Q: What does PET-OMAD-S (machine-learned potential) give for GaSiO3 (P-31m)?
A: The volume is 11.5 Å³/atom.